[SCAN] MnP-type PtGe (space group Pnma): unit cell volume = 128.3 Å³, number of atoms in the cell = 8
[r²SCAN] HfMnAs₂ (space group Pnnm): unit cell volume = 157.0 Å³, number of atoms in the cell = 8
[PET-MAD-S 1.6 (machine-learned potential)] CuIr₃ (space group Pm3̄m): unit cell volume = 55.19 Å³, number of atoms in the cell = 4
[r2SCAN+rVV10] Ba₂AuGaTe₅ (space group Cmc2₁): unit cell volume (36 atoms) = 1217 Å³
[r²SCAN] CaZn6Ga2 (space group P4/mmm): unit cell volume (9 atoms) = 150.2 Å³
[PET-MAD-S 1.6 (machine-learned potential)] Ti₃MoWAl (space group I4/mmm): unit cell volume = 385.3 Å³, number of atoms in the cell = 24
[optB88-vdW] ordered NaMg₀.₅Zn₀.₅As (space group P4̄m2): unit cell volume (6 atoms) = 133.2 Å³
[HSE] Ba₂SrF₆ (space group Immm): unit cell volume = 336.6 Å³, number of atoms in the cell = 18
[r²SCAN] Sr₁₁Ta₃O₁₈ (space group P3̄): unit cell volume (Z = 2) = 992.6 Å³
[r2SCAN+rVV10] Cs6SrBr8 (space group R-3): unit cell volume (hexagonal axes, Z = 3) = 1944 Å³
[PET-OMat-S (machine-learned potential)] La4SnSe3 (space group I4/mmm): unit cell volume = 485.6 Å³, number of formula units Z = 2
[r²SCAN] ordered MgS₀.₂Se₀.₈ (space group R3m): unit cell volume (hexagonal axes) = 766.2 Å³, number of atoms in the cell = 30
[GGA-PBEsol] KAlS₂ (space group I4̄m2): unit cell volume (8 atoms) = 177.0 Å³
[rigid-ion Morse (force field)] Ca₃Mn₂O₅ (space group Immm) (remark: doubtful: it relaxed to a cell whose proportions differ from the given one's by over 8%): unit cell volume (Z = 2) = 262.2 Å³
[r2SCAN+rVV10] ZrNbTe3 (space group C2/m): unit cell volume (Z = 4) = 497.0 Å³
[r2SCAN+rVV10] SnP₂O₆ (space group Pbca): unit cell volume = 1079 Å³, number of atoms in the cell = 72